First-principles data

## intermetallic Sr5Zn2Bi (space group I4/mcm)
r2SCAN results
electron population outside the atomic regions per formula unit: 0.11